Simulation summary

compound	space group	case	method	result
monoclinic Y4N2Te2S	C2/m	-	HSE06 with spin–orbit coupling	intrinsic conductivity normalised by the scattering time τ along the axis of highest σ at 900 K 0.0020 ×10¹⁸ per Ω m s; σ_2/τ (undoped, 900 K) 0.00038 ×10¹⁸ per Ω m s; electrical conductivity divided by relaxation time (undoped, third-best conducting axis, 900 K) 0.00016 ×10¹⁸ per Ω m s
orthorhombic Ba3ThSe7	Imm2	-	HSE06 with spin–orbit coupling	Seebeck coefficient α at 900 K without doping -855 μV/K
triclinic BiZn2VO6	P-1	N_{O}, site 2i at 0.44 0.62 0.19, in the growth that favours it most	r²SCAN with HSE06 band edges	formation energy (charge +1, Fermi level at VBM) 2.71 eV; formation energy (charge 0, Fermi level at VBM) 3.36 eV; formation energy (charge -1, Fermi level at VBM) 4.63 eV
monoclinic AgGaTeSe	Cc	V_{Te}	DD-RSH-CAM	(2+/0) CTL above the VBM 0.55 eV; (2+/0) CTL below the CBM 1.09 eV; (0/1−) CTL above the VBM 1.11 eV; (0/1−) CTL below the CBM 0.53 eV; (1−/2−) CTL above the VBM 1.37 eV; (1−/2−) CTL below the CBM 0.27 eV